ZrCoPtZn (space group F-43m, no. 216), fixed ZrCoNiZn cell by HSE06 => calculated E_gap 0.0 eV
Ni0.125Zn0.875TiO3 (space group R-3), random alloy by HSE06 => calculated E_gap 4.4 eV